We ran r2SCAN+rVV10 on an orthorhombic DyCl3 (021)/tetragonal Cu2ZnSnS4 (100) junction and found that its interface dipole is 0.0522 eV.